Computed values

Formula, Space group, Functional, Distance to the next valence band [eV]
C16H18BrNO2, P21, r²SCAN+rVV10, 0.00
Mg2SnF6, P-31m, DFT (r2SCAN), 2.82
C26H39Cl2N2O4Sc, C2, r²SCAN+rVV10, 0.18
Hg3TlAs2Cl3, Pbcm, r²SCAN+rVV10, 0.23
Na3NdB2O6, P21/c, DFT (r2SCAN), 0.00
Cs2O2, Immm, r²SCAN+rVV10, 0.58
Ba2TeO5, C2, DFT (r2SCAN), 0.31
AgCsCl4, C2/c, r²SCAN+rVV10, 0.00
NaZnAsSe3, P21/m, r²SCAN+rVV10, 0.16
TiBaNa2O4, I-42m, DFT (r2SCAN), 0.13
ZnCaOSe, Pnma, DFT (r2SCAN), 0.07
LaAgSe2O8, P-1, DFT (r2SCAN), 0.00
CdNa4P2, R-3m, r²SCAN+rVV10, 0.00
B4TeO8, C2/c, DFT (r2SCAN), 0.18
BaAg2GeSe2S2, C2, r²SCAN+rVV10, 1.57
TaAsO4, Pc, DFT (r2SCAN), 0.56